Computed values

Formula	Space group	System	Functional	Remark	Result
Ba(IO3)2	C2/c	at 300 K	r2SCAN	-	phonon thermal conductivity 1.3 W m-1 K-1; lattice thermal conductivity without isotope scattering 1.3 W m-1 K-1; lattice thermal conductivity κ_L for 100 nm grains 1.1 W m-1 K-1; phonon thermal diffusivity D_ph 0.73 mm²/s; isochoric heat capacity per unit volume 1.75 MJ/(m³ K); anharmonic linewidth/frequency (heat-capacity-weighted, %) 3.7
hexagonal Ru(10-11)/CsCl-type TlCl(110) interface	-	-	r2SCAN+rVV10	this method failed a lab check: work of separation	separation work 1.27 J/m²
Fe2TiSi	Fm-3m	-	r2SCAN + spin-orbit coupling	The undoped crystal's own electrons and holes change the coefficient by 10 μV/K or more up to 10¹⁸ per cm³ at 600 K and up to 10¹⁹ at 900 K, and the second set's often at heavier doping and lower temperature too. Those values hang on the gap, and on giving electrons and holes the same relaxation time	undoped Seebeck coefficient at 600 K 316 uV/K; undoped Seebeck coefficient at 900 K 220 uV/K
MoZnAl2	I4/mmm	-	r2SCAN	-	Im ε_inter at ħω = 3 eV 25; Im ε_inter at ħω = 5 eV 20
Ca2PdPt4Sb3	P-4m2	-	r2SCAN	-	⟨q_Bader⟩(Ca) 1.48 e; ⟨q_Bader⟩(Pd) -0.26 e; ⟨q_Bader⟩(Pt) -0.97 e; ⟨q_Bader⟩(Sb) 0.40 e
SrGa2B2O7	Cmcm	-	r2SCAN	-	rms atomic displacement of strontium per Cartesian direction at 298 K 0.093 Å; rms atomic displacement of gallium per Cartesian direction at 298 K 0.077 Å; rms atomic displacement of boron per Cartesian direction at 298 K 0.091 Å; rms atomic displacement of oxygen per Cartesian direction at 298 K 0.100 Å
S8O	Pca21	-	r2SCAN+rVV10 shifted to the HSE06 gap	-	long-wavelength refractive index 2.30; electronic contribution to the dielectric constant 5.27; index of refraction at 589 nm 2.43; Δn(λ → ∞) 0.314; Δn(589 nm) 0.399; Abbe number V_d 12
LaF3	Pnma	-	r2SCAN + spin-orbit coupling	-	valence-band spin splitting 0.00 meV; valence-band spin-splitting coefficient α 0.00 eV Å; conduction-electron spin splitting 0.00 meV; linear spin-splitting coefficient of the conduction band 0.00 eV Å
Li2O	Pnma	+0.5% uniaxial strain along [010]	r2SCAN	-	total energy per atom referenced to zero strain 0.096 meV atom⁻¹; applied uniaxial stress (σ > 0 for tension) 0.805 GPa
CaLa2TiO6	R-3	-	r2SCAN	-	lowest ω_opt(Γ) (< 0 if imaginary) 51.33 1/cm
Ru4Rh5	I4/mmm	-	PET-OMAD-S (machine-learned potential)	-	elastic stiffness constant C44 217.7 GPa; Poisson's ratio (Hill) 0.230; aggregate compressional wave velocity V_P 6.582 km/s; isotropic aggregate V_S 3.897 km/s; Θ_D (elastic) 540.8 K
Cd2HfAlPd4	P4/mmm	1 + 1 superlattice	PBEsol	-	average volume per atom 16.2 Å³/atom
MgZrCo4	F-43m	-	r2SCAN	-	largest atomic magnetic moment 1.64 Bohr magnetons; saturation magnetic polarisation J_s 0.76 T; magnitude of the spin polarisation P at the Fermi energy 56 %; energy gain of the FM state over the most stable alternative spin configuration 53 meV per magnetic atom
Sb2OSe2	C2/m	-	HSE06	-	theoretical minimum vertical gap between the valence and conduction bands 1.53 eV
Sr2TbAlSe5	Cmc21	Al on the Tb site, in the growth that favours it most	r2SCAN+rVV10 with HSE06 band edges	-	midgap formation energy 0.73 eV
Au2HfAl	Fm-3m	-	r2SCAN	-	density ρ 14.04 g/cm³; formation energy with respect to competing phases 42 meV atom⁻¹; electronic DOS g(E_F) 0.26 per eV per atom
BaCaIn2Al2Te8	P422	-	PBEsol	doubtful	mean electronic dielectric constant ε_∞ 9.569; directionally averaged long-wavelength refractive index 3.093
Sn4As3	R-3m	-	r2SCAN+rVV10, corrected for spin-orbit coupling	-	formation enthalpy -0.08 eV per atom
Hg6Si2O7	C2/m	-	r2SCAN	-	Si–O nearest-neighbor distance 1.62 Å; Hg–O nearest-neighbor distance 2.13 Å
NaCl-type ScSe	-	-	r2SCAN	-	density ρ 5.06 g/cm³; formation energy with respect to competing phases 33 meV atom⁻¹; cohesive energy 5.08 eV per atom; electronic DOS g(E_F) 0.60 per eV per atom
Hf3TiO8	C2/m	-1.6% biaxial strain in the (001) plane	r2SCAN+D3(BJ)	-	low-frequency dielectric constant 50.2
Mg3Ga6Al	Immm	-	r2SCAN	-	Ga–Al nearest-neighbor distance 2.63 Å; minimum Ga–Ga interatomic distance 2.70 Å; Mg–Ga nearest-neighbor distance 2.83 Å
Ga5Sn4	I4/mmm	-	r2SCAN	-	formation enthalpy 0.22 eV per atom
Y2MgO4	Pnma	-	r2SCAN	-	total magnetic moment per atom 0.00 μB per atom